Calculated properties

crystal, symmetry, functional, real part of the relative permittivity at 633 nm, Im(ε) at 633 nm
Ni-Cu-Zn compound NiCu4Zn4, "I4/mmm, no. 139", r²SCAN, -14, 13
Mg-Pd-Pt compound MgPdPt3, "P21/m, no. 11", r²SCAN, -8.3, 32
BaAu2Sn2, I4/mmm, r²SCAN, 3.4, 20
lanthanum scandium antimonide (La3ScSb5), "P63/mcm, no. 193", r2SCAN+rVV10, 6.6, 18
Ti-Ni-Zn compound Ti5Ni6Zn, "Immm, no. 71", r²SCAN, 6.8, 13
Y-Ni-Ru compound Y4Ni2Ru, "C2/m, no. 12", r²SCAN, 1.9, 18
Ta15W, Pm-3m, r²SCAN, -3.1, 7.5
neodymium rhenium carbide (Nd12Re5C15), "P-62m, no. 189", r²SCAN, 8.4, 15
Nb-In compound Nb3In, "P4/mmm, no. 123", r²SCAN, 5.8, 30
Ca-La-Cu compound CaLaCu10, "Pmmm, no. 47", r²SCAN, -8.3, 9.6
lanthanum platinum silicide (La3Pt2Si3), "Cmcm, no. 63", r²SCAN, 2.9, 15
Co3Zn2, R-3m, r²SCAN, -6.1, 27
Sc-Zr-Ni compound Sc4ZrNi5, "P4/mmm, no. 123", r²SCAN, 0.76, 8.5
HfCo4Al8, I4/mmm, r²SCAN, -0.23, 12
Ca-Ni-Cu-Ga compound Ca2NiCu3Ga4, "P-4m2, no. 115", r²SCAN, -13, 15
cesium potassium protactinium oxide (Cs2KPa2O7), "I4/mmm, no. 139", r²SCAN, 2.6, 0.94
Ta-Ir-Zn compound Ta4Ir5Zn, "P4/mmm, no. 123", r²SCAN, 11, 18
zirconium tungsten boride (ZrWB2), "Amm2, no. 38", r²SCAN, 1.7, 23
Ni-Pt-Ga compound Ni2PtGa, "P4/mmm, no. 123", r²SCAN, -10, 32
Cu-Zn compound Cu3Zn, "P63/mmc, no. 194", r²SCAN, -18, 8.2
barium gold bromide (Ba4Au3Br), "Cmmm, no. 65", r²SCAN, -5.0, 2.2
CaPtGe2Si, "I4mm, no. 107", r²SCAN, -3.0, 14
Sc-Mg-Pt compound Sc5Mg4Pt4, "I4/m, no. 87", r²SCAN, -5.1, 17
potassium uranium sulfide (KUS2), "R-3m, no. 166", r2SCAN+rVV10, 2.3, 1.5